1. Al₂GeSiAs₂ (P3m1): r2SCAN volume of the unit cell (6 atoms) 134.6 Å³
2. Mg₂Zn₃S₂Se₃ (R3m): PBE0 volume of the unit cell (hexagonal axes) 688.7 Å³, number of formula units Z 3
3. AsTe (Cmcm): r2SCAN+rVV10 volume of the unit cell (Z = 4) 212.2 Å³
4. Ga₆Sn (P4/nbm): PBEsol volume of the unit cell 270.9 Å³, number of atoms in the cell 14
5. Hf₂MnAu₉ (P4/mmm): r2SCAN volume of the unit cell 216.5 Å³, number of formula units Z 1
6. NaTaO₃ (R3c): MACE-MPA-0 (machine-learned potential) volume of the unit cell (hexagonal axes, Z = 6) 367.6 Å³, volume per atom 12.25 Å³
7. CoAgSn4 (P4/mmm): PBEsol volume of the unit cell 131.3 Å³, number of formula units Z 1
8. Ti2Re3Cu2 (I4/mmm): r2SCAN volume of the unit cell 197.1 Å³, number of formula units Z 2, volume per atom 14.08 Å³
9. AlB₂ (P6/mmm): PET-OMAD-S (machine-learned potential) volume of the unit cell 25.37 Å³, number of formula units Z 1
10. Cr₃MoRu₂ (R3̄m): MACE-MPA-0 (machine-learned potential) volume of the unit cell (hexagonal axes) 237.1 Å³, number of atoms in the cell 18
11. BaCu₂Si (R3̄m): SCAN+rVV10 volume of the unit cell (hexagonal axes, 12 atoms) 248.7 Å³, volume per atom 20.72 Å³
12. Zr6FeGa2 (P-62m): r2SCAN volume of the unit cell 179.2 Å³, number of atoms in the cell 9
13. UPd6Cu (P4/mmm): r2SCAN volume of the unit cell (Z = 1) 126.2 Å³
14. TiTaO₄ (I4₁md): r2SCAN volume of the unit cell (24 atoms) 273.1 Å³
15. LaRh₂B₂C (I4/mmm): BLYP volume of the unit cell (12 atoms) 164.2 Å³
16. VRh (Cmmm): SevenNet-0 (machine-learned potential) volume of the unit cell 110.0 Å³, number of atoms in the cell 8
17. Cs₅Cd₂Tl₁₀ (C2/m): PBEsol volume of the unit cell (34 atoms) 1296 Å³
18. LiRhAl₂ (Fm3̄m): PBEsol volume of the unit cell (Z = 4) 214.1 Å³
19. hexagonal MoSi₂: r2SCAN volume of the unit cell (9 atoms) 119.7 Å³, volume per atom 13.30 Å³
20. ZrSn3S8 (R-3m): RPBE volume of the unit cell (hexagonal axes) 916.7 Å³, number of atoms in the cell 36
21. Ga₂GeSiO₇ (Cm): AM05 volume of the unit cell (Z = 2) 244.3 Å³
22. rock-salt ZnO (Fm-3m): r2SCAN volume of the unit cell 77.68 Å³, number of atoms in the cell 8
23. spinel CdGa2O4 (Fd-3m): PET-MAD-S 1.6 (machine-learned potential) volume of the unit cell (56 atoms) 638.9 Å³
24. NaBiTi₂O₆ (P4mm): PBE volume of the unit cell (10 atoms) 133.3 Å³, volume per atom 13.33 Å³